DFT results

BaIn2Se2S2 (Cccm)
functional: r2SCAN+rVV10 and r2SCAN
electron Fröhlich parameter αe: 0.992
polaron binding energy E_pol (electron): 27 meV
polaron effective mass m*p (electron): 0.33 m_e
hole polaron coupling constant (Froehlich alpha): 1.96
polaron binding energy for holes: 54 meV
m* (hole polaron): 1.5 m_e

LuBi3O6 (R-3)
functional: DFT-r2SCAN
electron Fröhlich parameter αe: 3.19
polaron binding energy E_pol (electron): 162 meV
polaron effective mass m*p (electron): 2.6 m_e
hole polaron coupling constant (Froehlich alpha): 3.58
polaron binding energy for holes: 183 meV
m* (hole polaron): 3.7 m_e

Mo2O9Zn3 (No. 11)
functional: DFT-r2SCAN
electron Fröhlich parameter αe: 6.25
hole polaron coupling constant (Froehlich alpha): 4.79
polaron binding energy for holes: 255 meV
mean longitudinal optical phonon energy: 49 meV

ordered In0.5Al0.5Sb (No. 122)
functional: r2SCAN+rVV10 and r2SCAN
electron Fröhlich parameter αe: 0.065
polaron binding energy E_pol (electron): 1.7 meV
polaron effective mass m*p (electron): 0.068 m_e
hole polaron coupling constant (Froehlich alpha): 0.152
polaron binding energy for holes: 3.9 meV
mean longitudinal optical phonon energy: 26 meV